Simulation summary

| Formula | Space group | Theory | Result |
|---|---|---|---|
| K3U3VSe8 | R-3m | r²SCAN+rVV10 | V NQCC (absolute value) 2.36 MHz; maximum vanadium nuclear quadrupole resonance (NQR) frequency 0.507 MHz |
| Na2YbMoO4(PO4) | Ibca | DFT (r2SCAN) | Mo NQCC (absolute value) 2.38 MHz; maximum molybdenum nuclear quadrupole resonance (NQR) frequency 0.650 MHz; principal component of the electric field gradient at the phosphorus site 1.40 ×10²¹ V/m²; P quadrupolar asymmetry parameter η_Q 0.20 |
| RbInSiTe4 | P2_1/m | r²SCAN+rVV10 | In NQCC (absolute value) 150 MHz; maximum indium nuclear quadrupole resonance (NQR) frequency 24.9 MHz; principal component of the electric field gradient at the silicon site 0.74 ×10²¹ V/m²; Si quadrupolar asymmetry parameter η_Q 0.51 |
| LaPd2ZnAl | I-4m2 | DFT (r2SCAN) | Pd NQCC (absolute value) 85.7 MHz; maximum palladium nuclear quadrupole resonance (NQR) frequency 24.7 MHz; principal component of the electric field gradient at the zinc site 0.91 ×10²¹ V/m²; Zn quadrupolar asymmetry parameter η_Q 0.00; Zn NQCC (absolute value) 2.68 MHz; maximum zinc nuclear quadrupole resonance (NQR) frequency 0.804 MHz |
| Zr2CuSb | P2_1/m | DFT (r2SCAN) | Sb NQCC (absolute value) 36.7 MHz; maximum antimony nuclear quadrupole resonance (NQR) frequency 10.8 MHz |
| Sr2CaSnO | P4/mmm | r²SCAN+rVV10 | O NQCC (absolute value) 1.05 MHz; maximum oxygen nuclear quadrupole resonance (NQR) frequency 0.316 MHz |
| BaPtZnGe2 | I-4m2 | DFT (r2SCAN) | Zn NQCC (absolute value) 1.79 MHz; maximum zinc nuclear quadrupole resonance (NQR) frequency 0.537 MHz; principal component of the electric field gradient at the germanium site 8.19 ×10²¹ V/m²; Ge quadrupolar asymmetry parameter η_Q 0.21; Ge NQCC (absolute value) 38.8 MHz; maximum germanium nuclear quadrupole resonance (NQR) frequency 6.45 MHz |
| KNaNdNbO5 | P4/nmm | DFT (r2SCAN) | Na NQCC (absolute value) 1.78 MHz; maximum sodium nuclear quadrupole resonance (NQR) frequency 0.889 MHz; principal component of the electric field gradient at the niobium site 9.55 ×10²¹ V/m²; Nb quadrupolar asymmetry parameter η_Q 0.00; Nb NQCC (absolute value) 73.9 MHz; maximum niobium nuclear quadrupole resonance (NQR) frequency 12.3 MHz |
| BaPd2Zn2 | I4/mmm | DFT (r2SCAN) | Pd NQCC (absolute value) 90.8 MHz; maximum palladium nuclear quadrupole resonance (NQR) frequency 27.2 MHz; principal component of the electric field gradient at the zinc site 2.95 ×10²¹ V/m²; Zn quadrupolar asymmetry parameter η_Q 0.00; Zn NQCC (absolute value) 8.69 MHz; maximum zinc nuclear quadrupole resonance (NQR) frequency 2.61 MHz |
| Ba3Sr3Ag2Au | P-62m | DFT (r2SCAN) | Sr NQCC (absolute value) 14.5 MHz; maximum strontium nuclear quadrupole resonance (NQR) frequency 2.32 MHz; principal component of the electric field gradient at the silver site 1.53 ×10²¹ V/m²; Ag quadrupolar asymmetry parameter η_Q 0.00 |
| Ca2BiSb2 | P4/mbm | r²SCAN+rVV10 | Bi NQCC (absolute value) 694 MHz; maximum bismuth nuclear quadrupole resonance (NQR) frequency 116 MHz; principal component of the electric field gradient at the antimony site 23.0 ×10²¹ V/m²; Sb quadrupolar asymmetry parameter η_Q 0.22; Sb NQCC (absolute value) 302 MHz; maximum antimony nuclear quadrupole resonance (NQR) frequency 89.7 MHz |
| NaAg2ICl6 | P1 | r²SCAN+rVV10 | I NQCC (absolute value) 2844 MHz; maximum iodine nuclear quadrupole resonance (NQR) frequency 852 MHz |
| LiC3O3N3H3Cl | R3m | r²SCAN+rVV10 | N NQCC (absolute value) 3.32 MHz; maximum nitrogen nuclear quadrupole resonance (NQR) frequency 2.90 MHz; principal component of the electric field gradient at the hydrogen site 2.72 ×10²¹ V/m²; H quadrupolar asymmetry parameter η_Q 0.18; H NQCC (absolute value) 0.188 MHz; maximum hydrogen nuclear quadrupole resonance (NQR) frequency 0.150 MHz |
| MgNiCo2O6 | P-1 | r²SCAN+U | Ni NQCC (absolute value) 7.98 MHz; maximum nickel nuclear quadrupole resonance (NQR) frequency 4.23 MHz; principal component of the electric field gradient at the cobalt site -13.8 ×10²¹ V/m²; Co quadrupolar asymmetry parameter η_Q 0.34; Co NQCC (absolute value) 140 MHz; maximum cobalt nuclear quadrupole resonance (NQR) frequency 29.6 MHz |
| Na2BaSnS4 | I-42m | r²SCAN+rVV10 | Ba NQCC (absolute value) 28.3 MHz; maximum barium nuclear quadrupole resonance (NQR) frequency 14.2 MHz; principal component of the electric field gradient at the tin site 1.65 ×10²¹ V/m²; Sn quadrupolar asymmetry parameter η_Q 0.00; principal component of the electric field gradient at the sulfur site 13.3 ×10²¹ V/m²; S quadrupolar asymmetry parameter η_Q 0.18 |
| SrMg2ZnIn4 | R-3m | DFT (r2SCAN) | Mg NQCC (absolute value) 3.35 MHz; maximum magnesium nuclear quadrupole resonance (NQR) frequency 1.00 MHz; principal component of the electric field gradient at the zinc site -3.43 ×10²¹ V/m²; Zn quadrupolar asymmetry parameter η_Q 0.00; Zn NQCC (absolute value) 10.1 MHz; maximum zinc nuclear quadrupole resonance (NQR) frequency 3.04 MHz |
| C10H6Br4Cl2CuN2 | C2/c | r²SCAN+rVV10 | N NQCC (absolute value) 2.51 MHz; maximum nitrogen nuclear quadrupole resonance (NQR) frequency 2.04 MHz; principal component of the electric field gradient at the chlorine site 12.8 ×10²¹ V/m²; Cl quadrupolar asymmetry parameter η_Q 0.28; Cl NQCC (absolute value) 25.4 MHz; maximum chlorine nuclear quadrupole resonance (NQR) frequency 12.9 MHz |
| InHfNbO6 | P-31c | DFT (r2SCAN) | Hf NQCC (absolute value) 1378 MHz; maximum hafnium nuclear quadrupole resonance (NQR) frequency 295 MHz; principal component of the electric field gradient at the niobium site 4.90 ×10²¹ V/m²; Nb quadrupolar asymmetry parameter η_Q 0.00; Nb NQCC (absolute value) 37.9 MHz; maximum niobium nuclear quadrupole resonance (NQR) frequency 6.31 MHz |
| CaRh6SbAs3 | P-6m2 | DFT (r2SCAN) | Sb NQCC (absolute value) 21.6 MHz; maximum antimony nuclear quadrupole resonance (NQR) frequency 6.49 MHz; principal component of the electric field gradient at the arsenic site -6.26 ×10²¹ V/m²; As quadrupolar asymmetry parameter η_Q 0.52; As NQCC (absolute value) 47.0 MHz; maximum arsenic nuclear quadrupole resonance (NQR) frequency 24.6 MHz |
| W2RhB2 | P4/mbm | DFT (r2SCAN) | B NQCC (absolute value) 0.061 MHz; maximum boron nuclear quadrupole resonance (NQR) frequency 0.035 MHz |
| VMoRu2 | P4/mmm | DFT (r2SCAN) | Mo NQCC (absolute value) 0.591 MHz; maximum molybdenum nuclear quadrupole resonance (NQR) frequency 0.177 MHz; principal component of the electric field gradient at the ruthenium site -0.13 ×10²¹ V/m²; Ru quadrupolar asymmetry parameter η_Q 0.00; Ru NQCC (absolute value) 1.39 MHz; maximum ruthenium nuclear quadrupole resonance (NQR) frequency 0.418 MHz |
| ScPtGaGe | Amm2 | DFT (r2SCAN) | Ge NQCC (absolute value) 18.1 MHz; maximum germanium nuclear quadrupole resonance (NQR) frequency 2.91 MHz |
| ScMgCu4Al2 | P4/mmm | DFT (r2SCAN) | Mg NQCC (absolute value) 1.11 MHz; maximum magnesium nuclear quadrupole resonance (NQR) frequency 0.333 MHz; principal component of the electric field gradient at the copper site -0.50 ×10²¹ V/m²; Cu quadrupolar asymmetry parameter η_Q 0.40; Cu NQCC (absolute value) 2.67 MHz; maximum copper nuclear quadrupole resonance (NQR) frequency 1.37 MHz |
| K2MnPo2 | Ibam | r²SCAN+rVV10 | Mn NQCC (absolute value) 4.77 MHz; maximum manganese nuclear quadrupole resonance (NQR) frequency 1.30 MHz; principal component of the electric field gradient at the polonium site -24.0 ×10²¹ V/m²; Po quadrupolar asymmetry parameter η_Q 0.47 |